Simulation summary

At the HSE06 hybrid DFT level, Zn4BeO5 (Cmc2_1) shows a net magnetic moment of 0.00 μB per formula unit.
At the r2SCAN+U level, KV3O7 (C2/m) (remark: the magnetic order is undecided) shows a total magnetic moment of 2.00 μB/formula unit.
At the r2SCAN meta-GGA level, A15 W3Si (Pm-3n) shows a net moment per formula unit of 0.00 μB.
According to r2SCAN meta-GGA, CoNi2CuPt (C2) (remark: another spin order may be lower) has a magnetic moment of 3.60 μB/formula unit.